Calculated properties

[MACE-MPA-0 (machine-learned potential)] orthorhombic Cd3SSeTe (space group Imm2, orthorhombic): unit cell volume = 369.7 Å³, number of formula units Z = 2
[LDA] tetragonal Hf2FeIn (space group P4/mmm, tetragonal): unit cell volume = 69.80 Å³, number of atoms in the cell = 4
[r²SCAN] orthorhombic CaY2S3 (space group Immm, orthorhombic): unit cell volume (Z = 2) = 258.4 Å³
[r²SCAN] monoclinic Sc6As2P3S (space group C2/m, monoclinic): unit cell volume (24 atoms) = 460.6 Å³, volume per atom = 19.19 Å³
[LDA] tetragonal CdMgSe2 (space group P4/mmm, tetragonal): unit cell volume = 82.99 Å³, number of atoms in the cell = 4, volume per atom = 20.75 Å³
[MACE-MPA-0 (machine-learned potential)] rhombohedral CsNa2CeCl6 (space group R3, rhombohedral): unit cell volume (hexagonal axes, 30 atoms) = 970.6 Å³
[optB86b-vdW] hexagonal AlB2 (space group P6/mmm, hexagonal): unit cell volume (3 atoms) = 25.70 Å³
[r²SCAN] cubic IrSi2 (space group Fm-3m, cubic): unit cell volume = 183.4 Å³, number of formula units Z = 4
[r²SCAN] orthorhombic Ta7PtB8 (space group Pmmm, orthorhombic): unit cell volume (Z = 4) = 709.8 Å³
[r²SCAN] monoclinic Y3ScAl4Ge4 (space group Cm, monoclinic): unit cell volume = 473.1 Å³, number of formula units Z = 2
[PET-MAD-S 1.6 (machine-learned potential)] orthorhombic Sr3Zn2Sn2 (space group Immm, orthorhombic): unit cell volume = 431.0 Å³, number of formula units Z = 2
[HSE06] tetragonal Ag2InBS4 (space group I-4, tetragonal): unit cell volume (Z = 2) = 324.0 Å³, volume per atom = 20.25 Å³